{"compound": "Ca2Y2O5", "space_group": "Cmcm", "method": "r2SCAN", "magnetic moment [μB per formula unit]": 0.00}